Computed values

crystal & symmetry & system & functional & result \\
\hline
Ca$_2$Bi$_2$Se$_5$ & P$\bar{3}$m1 & at 600 K & r2SCAN+rVV10 & median free path of the heat carriers 11 nm; median group speed of heat-conducting phonon modes 1.6 km/s; κ-weighted median phonon relaxation time 6.3 ps \\
InO$_2$H & Pnnm & - & r2SCAN meta-GGA & electron band mass 0.27 mₑ \\
In$_2$GaAl$_2$P$_5$ & I$\bar{4}$m2 & - & GGA-PBEsol & bulk modulus 78 GPa \\
Cs2ThF6 & Immm & - & r2SCAN meta-GGA & distance between the nearest thorium and fluorine atoms 2.27 Å; distance between the nearest cesium and fluorine atoms 2.98 Å \\
Pb2O(SeO4) & C2/m & - & r2SCAN meta-GGA & specific heat at constant volume at 298 K 0.278 J g⁻¹ K⁻¹ \\
SrAu$_2$GaAl & P4/nmm & - & r2SCAN meta-GGA & ρλ product along the least favorable axis 32.4 ×10⁻¹⁶ Ω m² \\
TlAlF4 & C2/c & electrons & r2SCAN+SOC & thermoelectric power (TEP) at 900 K with doping of 1e+18 per cubic centimetre -728 μV/K; thermoelectric power (TEP) at 900 K with doping of 1e+19 per cubic centimetre -530 μV/K; thermoelectric power (TEP) at 900 K with doping of 1e+20 per cubic centimetre -333 μV/K; thermoelectric power (TEP) at 900 K with doping of 1e+21 per cubic centimetre -145 μV/K \\
MnP-type PdSi & - & - & SCAN+rVV10 & DOS within ~0.2 eV of E$_F$ 0.216 states/eV per atom \\
AgZnInF$_6$ & P$\bar{3}$1c & - & r2SCAN meta-GGA & m*$_{DOS}$ (electrons) 0.50 mₑ; effective density of states for electrons at T = 300 K 8.9e+18 per cm³; CB1–CB2 separation 1.34 eV; hole effective mass 5.9 mₑ; DOS effective mass m*$_{DOS}$ (holes) 18 mₑ; effective valence band density of states (300 K) 2e+21 per cm³ \\
Zn2TaN3 & Cmc21 & interstitial N, in equilibrium with the phases into which the crystal would decompose & r2SCAN with HSE06 band edges & defect formation energy with E$_F$ halfway between the VBM and CBM 3.25 eV \\
HfMn$_4$Al$_8$ & I4/mmm & - & r2SCAN meta-GGA & site-resolved magnetic moment (Hf) -0.27 μB; site-resolved magnetic moment (Mn) 2.60 μB \\
wurtzite MgO & P6$_3$mc & - & r2SCAN meta-GGA & m*$_{DOS}$ (electrons) 0.37 mₑ; effective density of states for electrons at T = 300 K 5.6e+18 per cm³; CB1–CB2 separation 5.00 eV; hole effective mass 1.7 mₑ; DOS effective mass m*$_{DOS}$ (holes) 2.8 mₑ; effective valence band density of states (300 K) 1.2e+20 per cm³ \\